First-principles data

Formula; Symmetry; System; Method; Result
SrN; C2/m, #12; -; r²SCAN; "energy above hull 0.0 meV/atom; cohesive energy 3.97 eV/atom; density 3.95 g/cm³"
alpha-As2Te3; C2/m, #12; As 3d5/2 core level; HSE; binding energy from the valence band top 41.11 eV